Calculated properties

## C10H8BrN3O2 (space group P-1, No. 2)
HSE06 results
calculated least direct gap: 3.40 eV
calculated band gap with spin-orbit coupling: 3.35 eV

## Pu2HCl3 (space group C2/m, No. 12)
HSE06 results
calculated least direct gap: 0.25 eV

## C18H10Cl2CuN4 (space group P-1, No. 2)
r2SCAN+rVV10 results
calculated least direct gap: 1.58 eV

## Li2Mn5O10 (space group P-1, No. 2)
HSE06 results
calculated least direct gap: 2.06 eV

## La4In2O4Te3 (space group I4/mmm, No. 139)
r2SCAN results
calculated least direct gap: 1.26 eV

## K2UPuN4 (space group P2/m)
HSE06 results
calculated least direct gap: 1.92 eV

## zinc silicate-III (space group Pnma, No. 62)
r2SCAN results
calculated least direct gap: 3.37 eV
measured: Zn2SiO4 (willemite, R-3): band gap = 5.4 eV

## Ca2Hf7O16 (space group R-3, No. 148)
HSE06 results
calculated least direct gap: 6.00 eV
calculated band gap with spin-orbit coupling: 5.97 eV
calculated least direct gap with spin-orbit coupling: 6.00 eV

## defect chalcopyrite zinc gallium selenide
r2SCAN results
calculated least direct gap: 2.04 eV
measured: band gap = 2.2 eV (defect chalcopyrite, 298 K, approximate)

## Li2I3 (space group C2/m)
HSE06 results
calculated least direct gap: 2.88 eV

## InGaO3 II, on the r2SCAN structure
DD-r2SCANH with spin-orbit coupling results
calculated least direct gap: 4.56 eV
measured: InGaO3 (β-Ga2O3 type, C2/m): band gap = 3.3 eV (approximate)

## RbMg4Sb3 (space group P4/mmm, No. 123)
HSE06 results
calculated least direct gap: 1.58 eV
calculated band gap with spin-orbit coupling: 1.18 eV
calculated least direct gap with spin-orbit coupling: 1.41 eV